Calculated properties

1. monoclinic Ca2Ge3O8 (space group C2/m), Ca self-interstitial, at the defect's most favorable μ limit: r2SCAN with HSE06 band edges (remark: further charges may be stable) formation energy (E_F = E_g/2) 2.70 eV
2. Imma Ca3GeO(121) on Fd-3m Ge(110), fit 2: r2SCAN+rVV10 work of separation (WoS) 1.71 J/m2, minimum atom–atom distance between film and substrate 2.34 angstrom
3. triclinic C8H8N18O8 (space group P-1): r2SCAN+rVV10 theoretical energy gap 1.90 eV
4. Sr2GaGeN (space group P21/m), at 300 K: r2SCAN 50% thermal conductivity accumulation frequency at 100 nm grain size 66 cm⁻¹, 90% thermal conductivity accumulation frequency at 100 nm grain size 120 cm⁻¹
5. tetragonal BaPb2BrF5 (space group P4/nmm): r2SCAN Ba 5p orbital occupancy per atom 5.9, centroid of the occupied Ba 5p PDOS (E_VBM = 0) -10.33 eV, Pb 6s orbital occupancy per atom 1.9, centroid of the occupied Pb 6s PDOS (E_VBM = 0) -5.11 eV, Pb 6p orbital occupancy per atom 0.8, centroid of the occupied Pb 6p PDOS (E_VBM = 0) -3.13 eV
6. half-Heusler MgPdSb: r2SCAN root-mean-square displacement of Mg along one axis at 298 K 0.102 angstrom, root-mean-square displacement of Pd along one axis at 298 K 0.092 angstrom, root-mean-square displacement of Sb along one axis at 298 K 0.083 angstrom
7. tetragonal Pr-Mg compound PrMg12 (space group I4/mmm): r2SCAN elastic constant C11 94.2 GPa, elastic constant C12 8.4 GPa, elastic constant C13 21.5 GPa, elastic constant C33 74.5 GPa, elastic constant C44 31.9 GPa, elastic constant C66 25.8 GPa
8. olivine-type Mg2GeS4: r2SCAN Frohlich constant for electrons 1.30, electron polaron binding energy E_p 60 meV, electron-polaron mass m_pol 0.74 m₀, Fröhlich polaron coupling constant for holes 1.79, binding energy E_pol of a hole polaron 83 meV, hole-polaron mass m_pol 1.6 m₀
9. tetragonal ordered Cd0.2Zn0.8O (space group I-4m2): mTASK CBM effective mass 0.22 m₀
10. rhombohedral rubidium iridium sulfide (RbIrS2) (space group R-3m): r2SCAN+rVV10 atomic volume 20.8 Å³ per atom
11. orthorhombic bismuth aluminum oxide (Bi3AlO6) (space group Cmc21): r2SCAN mean Bader basin volume V_Bader of Bi 18.3 Å3, mean Bader basin volume V_Bader of Al 3.8 Å3, mean Bader basin volume V_Bader of O 15.1 Å3
12. monoclinic Dy7InI8Cl16 (space group P2): optB86b-vdW atomic volume 33.6 Å³ per atom